SrHfAs2 (space group R-3m) was studied in DFT (r2SCAN), where its dNN(Hf–As) equals 2.75 Å and its dNN(Sr–As) equals 3.09 Å.

Within DFT (r2SCAN), PrSi (space group Pnma) is found to have a ħω_p of 3.2 eV, an rms electron speed at EF of 0.39 ×10⁶ m/s, a N(EF) for both spins of 0.65 per eV per atom, a λe-ph of 0.40, an electron-phonon coupling parameter for transport of 0.44 and an energy below which phonons contribute 50% of the transport coupling constant λtr of 14 meV.

WRu3 (space group Pmm2) was studied in DFT (LDA) (remark: doubtful: it includes the strain energy of another functional's geometry), where its formation energy from the elements equals -0.02 eV per atom.

Within DFT (r2SCAN), NbPt (space group P4/mmm) is found to have a lowest optical phonon frequency at Γ (imaginary shown as negative) of 140.1 cm^-1.

Within r²SCAN+rVV10, C16H18NPS2 (space group P-1) is found to have a dNN(H–N) of 1.02 Å, a dNN(C–H) of 1.08 Å, a dNN(C–N) of 1.32 Å, a C–C nearest-neighbor distance of 1.39 Å, a dNN(C–S) of 1.66 Å and a dNN(C–P) of 1.80 Å.

Within optB86b-vdW, TiFeNi2 (space group I4/mmm) is found to have a total magnetic moment per atom of 0.55 μB/atom.

SrPt2Sn2 (space group P21/m) was studied in DFT (r2SCAN), where its volume-normalised absorption cross-section of a small spherical particle in water over 400–700 nm equals 29 μm²/μm³ and its volume-normalised absorption cross-section of a small spherical particle in water over 700–1350 nm equals 4.4 μm²/μm³.

Within DFT (r2SCAN), MgAgSn (space group I4/mmm) is found to have a spectral width of the hyperbolic regime of 0.00 eV and a mean ε2 over 800–2500 nm (interband only, no Drude term) of 50.

Nb5Si3B (space group P63/mcm) was studied in DFT (r2SCAN), where its formation energy from the elements equals -0.75 eV per atom.

Within r²SCAN+SOC, electron transport in Ga3VO7 (space group R3m) (remark: The electrons are so heavy that they may hop rather than move in bands, which the calculation assumes) is found to have a largest ratio of power factor to scattering time at room temperature of 20 ×10¹⁰ W/(m K² s), a largest ratio of power factor to scattering time at 600 K of 18 ×10¹⁰ W/(m K² s) and a largest ratio of power factor to scattering time at 900 K of 14 ×10¹⁰ W/(m K² s).

WRh3 (space group Pm-3m) was studied in PET-OMat-S (machine-learned potential), where its B0 equals 276 GPa.

Within r²SCAN+rVV10, Na3LaNd2Te6 (space group C2/m) is found to have an electron density-of-states effective mass of 1.2 m0, an electron effective density of states (Nc) at room temperature of 3.2e+19 cm^-3, an energy distance from the lowest conduction band to the next of 0.26 eV, a hole effective mass mp* of 0.87 m0, a hole DOS mass mdh of 2.2 m0 and an effective density of states for holes at room temperature of 8e+19 cm^-3.

Electrons in BaB2S4 (space group Cc) was studied in HSE06+SOC, where its largest ratio of power factor to scattering time at room temperature equals 7.7 ×10¹⁰ W/(m K² s), its largest ratio of power factor to scattering time at 600 K equals 15 ×10¹⁰ W/(m K² s) and its largest ratio of power factor to scattering time at 900 K equals 20 ×10¹⁰ W/(m K² s).

Sr4PdTl3 (space group P4/mmm) was studied in DFT (r2SCAN), where its formation energy from the elements equals -0.50 eV per atom.

Within r²SCAN+rVV10, BaSrAgBi (space group F-43m) is found to have a distance to the convex hull of 77 meV/atom, a cohesive energy (E_coh) of 3.22 eV per atom, a crystal density of 6.60 g/cc and a SOC-corrected formation energy of -0.740 eV per atom.

PtRh4Au4 (space group I4/mmm) was studied in DFT (PBEsol), where its B0 equals 222 GPa.